Simulation summary

Task: estimate the BEEF-vdW result for CsKZrF6 (space group P312).
Answer: unit cell volume (9 atoms) 218.5 Å³

Task: estimate the r²SCAN+rVV10 result for tetragonal LaGaTe3 (space group P4/mmm).
Answer: unit cell volume 149.0 Å³, number of formula units Z 1 and volume per atom 29.80 Å³